DFT results

DFT (r2SCAN) predicts that AlB (R-3m) has a unit-cell volume (hexagonal axes) of 126.3 Å³ and a number of formula units Z of 6.